SrZn2N2 [P-3m1], (10-10) surface, ending in half a plane of Sr over ZnN, from the bulk band edges; HSE06 hybrid DFT (remark: The ionisation energy lies outside the usual range, so it may be wrong); surface electron affinity (EA) 0.2 eV
Ir3Ni3Ge2Si2 [Cm]; r2SCAN meta-GGA; V/N 14 Å³/atom